Simulation summary

Task: estimate the r2SCAN+rVV10 result for Cs2Cd2Te2Se in C2/m.
Answer: Cd–Se nearest-neighbor distance 2.59 Å, Cd–Te nearest-neighbor distance 2.87 Å and Cs–Se nearest-neighbor distance 3.50 Å

Task: estimate the r2SCAN+U+rVV10 result for KCu2MoCl8 in P-1.
Answer: hole effective mass at 7 degrees from the crystallographic c direction 3.8 mₑ, hole mass 7° off the a-axis 11 mₑ and hole effective mass mh* at 8° from the b* axis 33 mₑ

Task: estimate the r2SCAN result for MgGaRhO4 in Imma.
Answer: u_rms(Rh) along a at 298 K 0.051 Å, root-mean-square displacement of rhodium atoms along b at 298 K 0.048 Å, u_rms of Rh along c at 298 K 0.051 Å, u_rms(O) along a at 298 K 0.068 Å, root-mean-square displacement of oxygen atoms along b at 298 K 0.064 Å and u_rms of O along c at 298 K 0.068 Å

Q: What does r2SCAN give for SrPd2Ge in Pnma?
A: The DOS at EF is 0.39 per eV per atom.

Q: What does PET-MAD-S 1.6 (machine-learned potential) give for RbKP6 in P4/nbm?
A: The transverse sound velocity vt of the polycrystalline aggregate is 1.811 km s⁻¹ and the Debye characteristic temperature from elastic data is 186.2 K.

Task: estimate the r2SCAN result for Nb21S8 in I4/m (absolute temperature 600 K).
Answer: cutoff frequency for 50% of the phonon heat transport 78 1/cm and cutoff frequency for 90% of the phonon heat transport 142 1/cm

Task: estimate the r2SCAN result for VRh4Zn2Ga in P4/mmm.
Answer: DOS at EF 0.31 per eV per atom

Task: estimate the r2SCAN result for the (100) surface plane of Mg2InGa2 in P4/mbm (outermost layer half a plane of In, subsurface Ga).
Answer: WF 4.05 eV